Calculated properties

When Ni(OH)2 (space group P-3m1, trigonal) is calculated with r2SCAN+U+rVV10, the modulus of rigidity (G) is 46.3 GPa, the Young's modulus is 115 GPa, the Poisson coefficient is 0.24, the density is 4.07 g cm⁻³, the B is 64.2 GPa and the universal anisotropy is 0.74. In the lab, it shows a density of 3.946 g/cm³ (β) and a bulk modulus of 88 GPa.
We ran r2SCAN+SOC on CoGeON (space group P4/mmm, tetragonal) and found that its MAE density is -6.80 MJ/m³ and its magnetic anisotropy energy (MAE) is -1.7 meV per magnetic atom.
When 3R-AgNiO2 (space group R-3m) is calculated with DFT-r2SCAN, the enthalpy of formation is -0.80 eV per atom.
When NiUO4 (space group Imma) (at 300 K) is calculated with r2SCAN+U, the median free path of the heat carriers is 22 nm, the median speed of heat-carrying phonons is 2.7 km s⁻¹ and the median τ of heat-carrying phonons is 7.4 ps.
When Hf2RhAs (space group P21/m, monoclinic) is calculated with DFT-r2SCAN, the Fermi-level DOS including spin-orbit effects is 0.59 per eV per atom.
When ZrV2S5 (space group P-1, triclinic) is calculated with r2SCAN+rVV10 (remark: the magnetic order is undecided), the highest magnetic moment on any atom is 1.90 μ_B, the magnetic polarization J is 0.30 T, the abs(P(EF)) is 100 % and the energy of the lowest non-ferromagnetic order relative to the ferromagnetic state is 3 meV per magnetic atom.
When Y5Rh4Cu (space group P4/mmm, tetragonal) is calculated with DFT-r2SCAN, the real part of the dielectric function at 633 nm is -5.9 and the ε2 at 633 nm is 9.0.
We ran DFT-HSE06 on AgPb2PaS5 (space group Cmc21, orthorhombic) and found that its calculated band gap is 1.98 eV.
When NaAl5Ti2O12 (space group Pbam, orthorhombic) is calculated with DFT-r2SCAN, the minimum Al–O interatomic distance is 1.74 angstrom, the minimum Ti–O interatomic distance is 1.81 angstrom and the minimum Na–O interatomic distance is 2.48 angstrom.
When ordered Cd0.8Zn0.2Te (space group R3m, rhombohedral) is calculated with r2SCAN+rVV10, the calculated band gap is 1.15 eV. When Cd0.8Zn0.2Te (alloy, F-43m) is measured, the optical gap is 1.57 eV (300 K, transmission cut-on energy, optical transmission).
We ran r2SCAN+rVV10 on Ag2SbSe2S (space group Cmc21, orthorhombic) and found that its average volume per atom is 24.5 Å^3/atom.
We ran r2SCAN+rVV10 with HSE06 band edges on the point defect Fe_Cd in ordered CdSe0.75S0.25 (space group Pmn21, orthorhombic) (2a (0, 0.83, 0.48)) and found that its unpaired electron number in the q = +1 state is 5 and its unpaired electron number in the q = 0 state is 4.
When V3O2(BO3) (space group P21212, orthorhombic) is calculated with r2SCAN+U, the calculated band gap is 0.31 eV.
We ran r2SCAN+U on Co2Pt2O7 (space group Fd-3m, cubic) (for T = 600 K) and found that its upper cut-off frequency enclosing 50% of the integrated spectral thermal conductivity κ(ω) for 100 nm grains is 79 1/cm and its upper cut-off frequency enclosing 90% of the integrated spectral thermal conductivity κ(ω) for 100 nm grains is 309 1/cm.
When the (0 0 1) face of SiS2 (space group P21/c, monoclinic) (terminated by 2 S, with S beneath) is calculated with r2SCAN+rVV10, the surface energy is 0.09 J/m².
We ran DFT-r2SCAN on ScZrCo2Al (space group Imm2) and found that its average Sc Bader charge is 1.50 e, its average Zr Bader charge is 1.33 e, its average Co Bader charge is -1.78 e and its average Al Bader charge is 0.73 e.
We ran SevenNet-l3i5 (machine-learned potential) on MgPtIn (space group I4mm, tetragonal) (remark: without LO-TO splitting) and found that its highest-frequency Γ mode without LO–TO splitting is 262 1/cm.
When Y3Ga (space group Immm, orthorhombic) is calculated with DFT-r2SCAN, the plasma frequency ωp is 3.11 eV, the vF,rms is 3.56 ×10⁵ m/s, the electrical resistivity times electron MFP is 19.0 ×10⁻¹⁶ Ω m², the minimum plasma frequency is 2.64 eV, the ωp,max is 3.58 eV and the product of resistivity and electron mean free path along the most favourable axis is 15.3 ×10⁻¹⁶ Ω m².
When BaGeWO6 (space group P-31c, trigonal) is calculated with DFT-r2SCAN, the ratio of bulk to shear moduli (K/G) is 2.45, the P-wave velocity VP is 5.09 km s⁻¹, the transverse sound velocity is 2.62 km s⁻¹, the average speed of sound is 2.93 km s⁻¹, the TD is 357 K and the κL,min is 0.96 W/m·K.
When NaSmSe2 (space group R-3m, rhombohedral) (for T = 300 K) is calculated with r2SCAN+rVV10, the lattice thermal conductivity along the a axis within a single 100 nm grain is 3.7 W/m·K, the lattice contribution to the thermal conductivity along b within one grain of size 100 nm is 3.7 W/m·K and the intragrain lattice thermal conductivity along c for a grain size of 100 nm is 1.2 W/m·K.
We ran DFT-PBEsol on BaNi2Zn3 (space group Cmcm, orthorhombic) and found that its near-Fermi-level density of states (DOS, window half-width ≈ 0.4 eV) is 0.578 states/eV per atom.
We ran DFT-r2SCAN on Cs2Hg3Pb2S8 (space group P-1) and found that its electron effective mass is 0.55 m0.
When the Vac_O-H_i complex in α-Al2O3 is calculated with DFT-HSE06, the metastable (2−/3−) level relative to the valence band maximum is 7.81 eV and the metastable (2−/3−) level's depth below the conduction band minimum is 0.30 eV.
We ran r2SCAN+rVV10 on In2TeSe4 (space group I4/m) and found that its bulk modulus is 25 GPa.